DFT results

HSE predicts that Ce on In's site in amorphous InGaZnO4 (mean over sites) (remark: this method missed its lab check; a learned potential made the glass; often inside a band) has a vertical level above valence band (charge +1 to 0) of 3.28 eV and a vertical level below conduction band (charge +1 to 0) of -0.64 eV.
r²SCAN gives Ag4Au5Ga (space group P-1, no. 2) an elastic constant (C24) of -4.7 GPa, an elastic constant (C25) of 3.6 GPa, an elastic constant (C26) of 14.6 GPa, an elastic constant (C34) of -7.9 GPa, an elastic constant (C35) of -12.2 GPa and an elastic constant (C36) of 0.6 GPa.
MACE-MPA-0 (machine-learned potential) gives Zr3NbMg2C2 (space group P-3m1, no. 164) (P3m1 order with 0% unlike pairs) a shear modulus (Hill average) of 24.36 GPa, a Young's modulus (Hill average) of 65.88 GPa, a highest zone-centre vibration of the computed cell of 505.1 cm⁻¹, an energy relative to the P3m1 order with 17% unlike pairs of 5.174 meV/atom, a Poisson's ratio (Hill average) of 0.352 and a longitudinal speed of sound in a polycrystal of 4.613 km/s.
r²SCAN predicts that TlCd2InF8 (space group P2/m) has an electron density of states mass of 0.77 m_e, an effective density of conduction states at 300 K of 1.7e+19 per cm³, a distance to the next conduction band of 2.02 eV, a hole mass of 1.6 m_e, a hole density of states mass of 2.3 m_e and an effective density of valence states at 300 K of 8.7e+19 per cm³.
a learned potential gives (SiO2)0.969(Al2O3)0.031 glass a density of 2.193 g/cm³, a number density of 65.875 atoms/nm³ and a mean coordination of the cations of 3.995.
r²SCAN gives Hg2Cd3S3Te2 (space group R3m, no. 160) (remark: without LO-TO splitting) a highest zone-center phonon frequency of 284 cm-1.
HSEsol gives LiLa2FeO6 (space group R-3) (-1% biaxial strain in the (11-20) plane) (remark: not the ground state) a hole mass (harmonic mean over directions) of 1.379 m_e and a largest spin moment on one atom of 2.683 μB.
r2SCAN+U+rVV10 predicts that CsNiBr3 (space group P63/mmc) (remark: without LO-TO splitting) has a highest zone-center phonon frequency of 221 cm-1.
r²SCAN predicts that Ta18AgGe11 (space group C2, no. 5) has a bulk modulus of 206 GPa.
r²SCAN predicts that a largely disordered ZnZr gate on ZrO2 (remark: a learned potential made the glass; this method failed its lab check) has an effective work function of 3.781 eV.
r²SCAN predicts that UHSe (space group P-6m2, no. 187) has a field gradient Vzz (H) of -0.48 ×10²¹ V/m², a field gradient's asymmetry (H) of 0.01, a quadrupole coupling size (H) of 0.033 MHz, a highest NQR line (H) of 0.025 MHz, a field gradient Vzz (Se) of 4.29 ×10²¹ V/m² and a field gradient's asymmetry (Se) of 0.13.
r2SCAN + SOC gives conduction electrons in C6H3KN2O4 (space group Cc, no. 9) a Seebeck coefficient at 300 K (doping 1e+18 per cm³) of -630 μV/K, a Seebeck coefficient at 300 K (doping 1e+19 per cm³) of -432 μV/K, a Seebeck coefficient at 300 K (doping 1e+20 per cm³) of -239 μV/K and a Seebeck coefficient at 300 K (doping 1e+21 per cm³) of -81 μV/K.
r²SCAN predicts that the N 1s core level of Ti7WN8 (space group Fm-3m, no. 225) (reference: TiN, in space group 225) has a binding energy from the Fermi level of 397.39 eV, a binding energy shift of 0.22 eV, an initial state part of the shift of 0.22 eV and a screening part of the shift of 0.00 eV.
r2SCAN+rVV10 gives Sr6Nb7O21 (space group R-3, no. 148) a width of the clear window above the lowest plasmon of 2.57 eV, a width of the hyperbolic range of photon energy of 0.00 eV, a chroma C* of 74, a lightness L* of 39, a redness a* of 69 and a yellowness b* of 27.
PET-OMAD-S+D3(BJ) (machine-learned potential) gives ScLiTe2 (space group R3m, no. 160) a lowest optical phonon at the zone centre (negative if imaginary) of 78.70 cm⁻¹.
r2SCAN+U predicts that Mo5O12 (space group R-3c, no. 167) has a density of 3.46 g/cm³ and an energy above competing phases of 4 meV/atom.